First-principles data

Mn₂InGe [I4mm, #107] | PET-OMat-S (machine-learned potential) | shear modulus (Hill average) 54.50 GPa | Young's modulus (Hill average) 131.1 GPa | elastic constant C11 150.0 GPa | elastic constant C12 32.81 GPa | elastic constant C13 45.13 GPa | elastic constant C33 116.9 GPa